Meep, on r2SCAN run on W4Ni4BeB3 [Pm] finished: WGP extinction ratio at 365 nm = 37.2 dB, 365 nm transmittance as a wire-grid polarizer = 64 %
Meep, on r2SCAN run on Ga4Sb3As [I-42m], gap: own, wavelength: 365, period: 100, width: 30, height: 150 finished: WGP extinction ratio at 365 nm = 43.4 dB, 365 nm transmittance as a wire-grid polarizer = 58 %